DFT results

r²SCAN+U gives Rb2MnV2O7 (C2/m) (remark: the magnetic order is undecided) a magnetic moment of 5.00 μB per formula unit. DFT (r2SCAN) gives Ta5Ni21Pt5Te10 (I-4) a magnetic moment of 0.00 μB per formula unit.